DFT results

trigonal K2SnF6 [P-3m1] by DFT-PBEsol → volume of the conventional unit cell 138.9 Å³, number of formula units Z 1
triclinic Na2YAuI5Br [P1] by PET-OMat-S (machine-learned potential) → conventional cell volume (Z = 1) 394.1 Å³, volume per atom 39.41 Å³
tetragonal Zn2TiGeN4 [I-4] by DFT (r2SCAN) → unit cell volume (Z = 2) 186.6 Å³
rhombohedral LuScB2S6 [R-3] by revTPSS (remark: doubtful: the result may have an error that comes from the set-up or the analysis) → unit cell volume (hexagonal axes, Z = 3) 582.6 Å³, volume per atom 19.42 Å³
Ti2InAl [I-4m2] by DFT-PBEsol → unit cell volume 138.9 Å³, number of atoms in the cell 8
trigonal Al3SbTe2 [P3m1] by r2SCAN+rVV10 → unit cell volume 184.3 Å³, number of atoms in the cell 6
Sr2MnSbO6 [I4/m] by r2SCAN+U → volume of the unit cell (Z = 2) 249.8 Å³
orthorhombic RbKPdO2 [Imm2] by r2SCAN+rVV10 → unit cell volume 167.0 Å³, number of formula units Z 2
hexagonal YAgSi [P-62m] by DFT-PBEsol → volume of the conventional unit cell (9 atoms) 173.6 Å³
tetragonal BaSr2In2 [P4/mbm] by DFT (r2SCAN) → unit cell volume (Z = 2) 372.9 Å³, volume per atom 37.29 Å³
orthorhombic VCu3O6 [Cmc21] by PET-OMat-S (machine-learned potential) → conventional cell volume (40 atoms) 530.8 Å³
trigonal Mg6Ti2TaO5N4 [P-3m1] by DFT (r2SCAN) → conventional cell volume 173.0 Å³, number of atoms in the cell 18
orthorhombic V3MoMn4 [Pmmm] by DFT (r2SCAN) → unit cell volume (8 atoms) 96.46 Å³
NiCu2Al [R-3m] by EAM (force field) → unit cell volume (hexagonal axes) 153.2 Å³, number of formula units Z 3
monoclinic Bi2MnSe4 [C2/m] by DFT (r2SCAN) → unit cell volume (28 atoms) 762.2 Å³
rhombohedral K2Sc2Se3S [R3m] by r2SCAN+rVV10 → volume of the conventional unit cell (hexagonal axes) 597.6 Å³, number of formula units Z 3, volume per atom 24.90 Å³
4H-Ge [P63/mmc] by TPSS → conventional cell volume 190.0 Å³, number of atoms in the cell 8
rutile MgF2 [P42/mnm] by DFT-PBEsol → unit cell volume (6 atoms) 65.36 Å³
rhombohedral Sr4Se3S [R-3m] by r2SCAN+rVV10 → cell volume (hexagonal axes) 709.7 Å³, number of formula units Z 3, volume per atom 29.57 Å³
monoclinic Mg2SnPBr3 [P21/m] by r2SCAN+rVV10 → unit cell volume (14 atoms) 384.7 Å³
cubic Y2O3 by MACE-MPA-0 (machine-learned potential) → unit cell volume (Z = 16) 1226 Å³
CaPdF5 [Immm] by DFT-PBEsol → cell volume V 215.7 Å³, number of formula units Z 2
Zn2SeS [P-4m2] by SevenNet-l3i5 (machine-learned potential) → unit cell volume 87.65 Å³, number of formula units Z 1
cubic ordered InSb0.75P0.25 [P-43m] by DFT-PBEsol → unit cell volume (8 atoms) 257.0 Å³, volume per atom 32.13 Å³